We ran r²SCAN on alpha-tin(II) sulfide and found that its unit-cell volume (Z = 4) is 204.2 Å³. When As3La2NiPd4 (space group P-4m2, no. 115) is calculated with r²SCAN, the volume of the unit cell (10 atoms) is 190.5 Å³ and the volume per atom is 19.05 Å³. When BaHf3O9Sr2 (space group P-3m1, no. 164) is calculated with GGA-PBEsol, the unit cell volume is 211.8 Å³, the number of atoms in the cell is 15 and the volume per atom is 14.12 Å³. We ran HSE on dihafnium silicide (space group I4/mcm, no. 140) and found that its unit cell volume is 224.2 Å³ and its number of formula units Z is 4. When SeSnTeZn (space group R3m, no. 160) is calculated with SevenNet-0 (machine-learned potential), the unit cell volume (hexagonal axes) is 683.2 Å³, the number of atoms in the cell is 24 and the volume per atom is 28.47 Å³. When AgBaH6Ir (space group F-43m, no. 216) is calculated with PBEsol+D3(BJ)-ATM, the volume of the unit cell (Z = 4) is 401.6 Å³. We ran r2SCAN+U+rVV10 on MnMoO6Te (space group P2_12_12, no. 18) and found that its unit cell volume is 239.8 Å³ and its number of formula units Z is 2. When Pt9Zn2Sn (space group P4/mmm) is calculated with r²SCAN, the volume of the unit cell (Z = 1) is 183.4 Å³. We ran PET-OMat-S (machine-learned potential) on Mg5Zn (space group P2/m, no. 10) and found that its unit cell volume (12 atoms) is 254.1 Å³. We ran HSE on Ba4CdO5 (space group I4/m, no. 87) and found that its unit cell volume is 388.1 Å³, its number of atoms in the cell is 20 and its volume per atom is 19.41 Å³. When Mo6Nb2Ta (space group C2/m, no. 12) is calculated with SevenNet-l3i5 (machine-learned potential), the unit cell volume is 298.5 Å³ and the number of atoms in the cell is 18. When NbPd3 (space group P6_3/mmc, no. 194) is calculated with PET-OMat-S (machine-learned potential), the unit cell volume is 125.0 Å³ and the number of atoms in the cell is 8. We ran r²SCAN on Fe7Mn3 (space group P3m1, no. 156) (remark: doubtful: the cells may be in different spin or electronic states, so their differences needn't come from the stated change) and found that its unit cell volume is 100.3 Å³ and its number of atoms in the cell is 10. When SnSi5 (space group Imm2) is calculated with r²SCAN, the cell volume (12 atoms) is 266.8 Å³. When Ga6InN3PSb3 (space group Cm, no. 8) is calculated with PET-OMat-S (machine-learned potential), the cell volume V (28 atoms) is 551.5 Å³. When HfZnGe2 (space group P4/nmm) is calculated with r²SCAN, the cell volume (Z = 2) is 135.2 Å³. We ran SevenNet-l3i5 (machine-learned potential) on L21 CuNi2Sn and found that its cell volume V (Z = 4) is 212.8 Å³. We ran PET-MAD-S 1.6 (machine-learned potential) on F6GaInKNa (space group F-43m, no. 216) and found that its unit cell volume is 576.0 Å³ and its number of formula units Z is 4. We ran r²SCAN on Hf3Ru4In (space group R-3m) and found that its volume of the unit cell (hexagonal axes, 24 atoms) is 399.8 Å³. When Ba7GeO88Ta32 (space group P312, no. 149) is calculated with r²SCAN, the unit cell volume (128 atoms) is 1711 Å³. When Al2BaO6Sn (space group P4/mmm, no. 123) is calculated with GGA-PBEsol, the cell volume V is 107.4 Å³ and the number of atoms in the cell is 10. When Al2CIn (space group P6_3/mmc, no. 194) is calculated with r²SCAN, the unit-cell volume (8 atoms) is 117.9 Å³. When BCuS2 (space group Pmc2_1, no. 26) is calculated with r²SCAN, the unit cell volume (Z = 2) is 113.0 Å³. When RbSnInCl6 (space group P312) is calculated with PET-MAD-S 1.6 (machine-learned potential), the unit-cell volume is 305.2 Å³, the number of formula units Z is 1 and the volume per atom is 33.92 Å³.